DFT results

| Compound | Space group | System | experiment | Functional | Remark | Result |
|---|---|---|---|---|---|---|
| tetragonal Be2TeSe | I-42d, no. 122 | - | - | r²SCAN+rVV10 | - | net magnetic moment μ 0.00 μ_B/atom |
| monoclinic C12H11N3O | P21, no. 4 | - | - | r²SCAN+rVV10 | - | distance to the convex hull 280 meV per atom; cohesive energy 5.02 eV/atom; mass density 1.44 g/cm^3 |
| CuAlTe2(110)/BaSnO3(100), fit 3 | - | - | - | r²SCAN+rVV10 | - | W_sep 1.41 J/m²; shortest interatomic distance across the interface 1.82 Å; interface dipole 1.15 eV |
| CaMgP2O7 | P-1 | electrons | - | HSE06 with spin–orbit coupling | - | peak τ-scaled power factor σS²/τ at 300 K 2.9 ×10¹⁰ W/(m K² s); peak τ-scaled power factor σS²/τ at 600 K 8.1 ×10¹⁰ W/(m K² s); peak τ-scaled power factor σS²/τ at 900 K 14 ×10¹⁰ W/(m K² s) |
| tetragonal BeAl2SiN4 | I-42m, no. 121 | point defect Mg_Al | - | r²SCAN with HSE06 band edges | further charges may be stable | ZPL position for electron capture by a center of charge 0 3.35 eV; structural relaxation energy after a defect of charge 0 captures an electron 0.68 eV; average phonon energy for electron capture in charge state 0 89 meV; HR factor S, lower limit (e⁻ capture, charge state 0) 7.7; classical barrier height Eb for radiationless electron capture at defect charge 0 2.60 eV; Eem (radiative e⁻ capture, initial charge 0) 2.67 eV |
| tetragonal Fe5SiB2 | I4/mcm, no. 140 | double counting: fixed, bands: r2scan, kelvin: 600 | - | r²SCAN+DMFT at 600 K with a fixed double counting | - | smaller of the magnetic-ion shares of the valence and conduction band edge states in DMFT, taken as 0 when no gap exists or a wide band sets it 0.00 % |
| In3GaN4 | P-43m | - | - | DFT-r2SCAN | - | min. optical phonon freq. at Γ (imag. as negative) 121.1 1/cm |
| orthorhombic Sr2Pd2Ag | Immm, no. 71 | - | - | DFT-r2SCAN | - | mean atoms-in-molecules (AIM) basin volume for Sr 19.9 Å^3; mean atoms-in-molecules (AIM) basin volume for Pd 27.5 Å^3; mean atoms-in-molecules (AIM) basin volume for Ag 27.1 Å^3 |
| antiperovskite Ca3BiN | Pm-3m, no. 221 | - | - | DFT-r2SCAN | - | temperature coefficient of the valence band edge at 300 K (fixed lattice) -0.09 meV/K; VBM ZPR (fixed lattice) 9 meV; electron–phonon renormalisation of the valence band maximum at 300 K with fixed lattice parameters -13 meV |
| orthorhombic CaLa2S4 | Pnma, no. 62 | - | CaLa2S4 (Th3P4 type, I-43d): band gap = 2.7 eV (powder) | r²SCAN+rVV10 | - | computed band gap 2.12 eV |
| cubic CaIn5O8(100) surface | F-43m, no. 216 | - | - | DFT-r2SCAN | - | surface energy 0.72 J/m² |
| In3AlN2P2 | Cm | - | - | DFT-HSE06 | - | average volume per atom 18.8 Å³ per atom |
| chalcopyrite BeSnAs2 | - | point defect Sn_As | - | r²SCAN with HSE06 band edges | - | PL FWHM (300 K, electron capture, initial charge 0) 0.25 eV |
| tetragonal SnMoO4 | I41md, no. 109 | - | - | PBEsol+DMFT | - | max. long-lived d moment (PM state) 1.752 μ_B; max. instantaneous d moment 2.160 μ_B |
| tetragonal LaPd7Bi2 | I4/mmm, no. 139 | - | - | DFT-r2SCAN | - | density of states at the Fermi energy 0.34 per eV per atom |
| β-Ga2O3 | C2/m, no. 12 | nearest-neighbor Ga_i–S_O pair | - | DFT-r2SCAN | S_O–Ga_i(+5) may not be converged; S_O–Ga_i(+3) may not be converged | (+3/+5) CTL above the VBM -0.01 eV |
| orthorhombic YNb2N4 | Cmcm, no. 63 | - | - | DFT-r2SCAN | - | ε1 at 633 nm 10; imaginary dielectric function ε2(633 nm) 6.6 |
| a-Ga0.8Ge0.2O1.6 on a GaN substrate | - | - | - | DFT-r2SCAN | a learned potential made the glass | gate insulator density ρ_ins 4.74 g/cm^3; high-frequency dielectric constant of the insulator 3.23 |
| monoclinic Ca3(SeO3)2I2 | C2/c, no. 15 | - | - | DFT-r2SCAN | - | distance to the convex hull 0.0 meV per atom; cohesive energy 4.39 eV/atom; mass density 4.17 g/cm^3; formation energy with SOC -2.009 eV/atom |
| tetragonal Cs2ZrIBr5 | I4mm, no. 107 | - | - | r²SCAN+rVV10 | - | Vzz(Cs) -1.64 ×10²¹ V/m²; η of the EFG at Cs 0.09; Cs NQCC (absolute value) 0.136 MHz; highest-frequency Cs NQR line 0.029 MHz; Vzz(Zr) 1.78 ×10²¹ V/m²; η of the EFG at Zr 0.00 |
| P63/mmc BN(0001) on Fm-3m Al(111) | - | - | - | r²SCAN+rVV10 | an idealized interface; this method failed its lab check | ion-clamped inverse interfacial capacitance Ci⁻¹ 4.6 m²/F; ΔEOT in the optical (ion-clamped) limit 1.6 Å |
| tetragonal Y2Cu2Sb | P4/mbm, no. 127 | - | - | DFT-r2SCAN | - | (ρλ)_max (worst transport axis) 32.5 ×10⁻¹⁶ Ω m² |
| monoclinic Ni2SnRuO6 | P21/m, no. 11 | - | - | r²SCAN+U+rVV10 | the magnetic order is undecided | highest magnetic moment on any atom 1.65 μ_B; volume magnetization μ0M 0.00 T; absolute spin polarisation at the Fermi level 0.00 % |
| cubic TaFe4Hg | F-43m, no. 216 | - | - | DFT-r2SCAN | - | average DOS within approximately ±0.2 eV of the Fermi level 0.914 states/eV per atom; spin polarisation in the vicinity of the Fermi level -47.61 %; shear modulus (VRH average) 77.98 GPa; Young's modulus E in the Hill approximation 197.0 GPa; elastic modulus C11 212.0 GPa; elastic modulus C12 101.7 GPa |
| interface between ZnZr and a-Al2O3 | - | - | - | r²SCAN with HSE06 band edges | a learned potential made the glass; doubtful | φBp 4.601 eV |
| monoclinic CsNbCl6 | C2/c, no. 15 | - | - | r²SCAN+rVV10 | - | Vzz(Cs) -0.61 ×10²¹ V/m²; η of the EFG at Cs 0.78; Cs NQCC (absolute value) 0.051 MHz; highest-frequency Cs NQR line 0.010 MHz; Vzz(Nb) -0.40 ×10²¹ V/m²; η of the EFG at Nb 0.34 |
| rhombohedral HgCrBr3 | R-3, no. 148 | - | - | r²SCAN+U+rVV10 shifted to the HSE06 gap | - | zero-frequency electronic refractive index 2.38; optical permittivity ε_opt 5.65; RI at 589 nm 2.33; Δn (long-wavelength limit) 0.003; Δn(589 nm) 0.087; direct absorption onset at α = 1 μm⁻¹ 0.91 eV |
| monoclinic BaMg9Zn3 | C2/m, no. 12 | - | - | DFT-r2SCAN | - | ωp 4.17 eV; Fermi velocity vF (rms) 6.43 ×10⁵ m/s; ρ0λ product 20.0 ×10⁻¹⁶ Ω m²; plasma frequency along the direction where it is lowest 3.58 eV; ħω_p (max) 5.01 eV; figure of merit ρλ along the optimal transport axis 14.9 ×10⁻¹⁶ Ω m² |
| Ti6RhAu | Pm-3 | - | - | DFT-r2SCAN | - | volume-normalized absorption cross section of a small nanosphere in water (400–700 nm) 17 μm²/μm³; volume-normalized absorption cross section of a small nanosphere in water (700–1350 nm) 3.2 μm²/μm³ |
| tetragonal Y3ScAg4 | P4/mmm, no. 123 | - | - | DFT-r2SCAN | - | average volume per atom 22.8 Å³ per atom |
| Na2CuNiF7 | Imma | - | - | DFT-HSE06 | - | maximum absolute local magnetic moment on Ni (atomic-sphere integration) 1.69 μ_B; maximum absolute local magnetic moment on Cu (atomic-sphere integration) 1.26 μ_B; maximum absolute local magnetic moment on F (atomic-sphere integration) 0.12 μ_B |
| tetragonal Mn7Pd9(101) surface | I4/mmm, no. 139 | top layer 2 Mn, then 2 Pd | - | DFT-r2SCAN | - | work function 4.10 eV |